Crystal, Symmetry, Case, Method, Remark, Result
Am₂OCl₈, Immm, -, r2SCAN+rVV10, -, Pugh's ratio B/G 2.55; speed of sound (longitudinal) 2.30 km s⁻¹; shear wave velocity 1.17 km s⁻¹; mean sound speed 1.31 km s⁻¹; Debye temperature 125 K; minimum phonon thermal conductivity 0.27 W/m-K
VFe, Pm-3m, -, r2SCAN, -, E_form -0.06 eV/atom
AgZn6Ga5, Pmmm, -, r2SCAN, elastically unstable, ρ 7.05 g/cm³
Hf₃Rh₂Cu, P4/mmm, -, r2SCAN, -, calculated band gap with SOC 0.00 eV
Mn₂IrGa, P4/mmm, -, r2SCAN, -, resistivity–mean free path product along the worst axis 18.0 ×10⁻¹⁶ Ω m²
Rb₅AgSb₂, R-3m, "Rb(Ag)⁰, 32-atom supercell, elemental reference states", PBEsol, -, formation energy E_f 1.30 eV
RbPb₂LaCl₈, Pmmm, -, r2SCAN shifted to the HSE06 gap + SOC, -, RI (long-wavelength limit) 1.95; electronic contribution to the dielectric constant 3.82; refractive index n (λ = 589 nm) 2.02; double refraction at long wavelengths 0.012; double refraction for 589 nm light 0.012; Abbe number 20
Ba₆PdPt₂, P-31m, -, r2SCAN+rVV10, -, average Bader charge of Ba 0.84 e; average Bader charge of Pd -1.57 e; average Bader charge of Pt -1.74 e
Ga7AlO12, P-1, "(010) surface, ending in O over Ga, O and Ga, from the bulk band edges", HSE06, -, CBM depth below vacuum 4.28 eV
MoSeTe, P3m1, -, rVV10, -, ρ 7.045 g/cm³; average nearest-neighbour interatomic distance 2.651 Å; lattice constant a 3.462 Å; lattice constant c 6.870 Å; average Mo-site bond length (6 nearest neighbors) 2.687 Å
Ba₈PdO₂, C2/m, -, r2SCAN+rVV10, -, ħω_p 1.40 eV; Fermi-surface rms average of vF 2.47 ×10⁵ m/s; ρλ 66.1 ×10⁻¹⁶ Ω m²; smallest intraband plasma frequency 1.16 eV; Drude plasma energy (maximum over directions) 1.70 eV; figure of merit ρλ along the optimal transport axis 47.6 ×10⁻¹⁶ Ω m²
GeMoCSn, P-4m2, -, r2SCAN, -, calculated bandgap 0.00 eV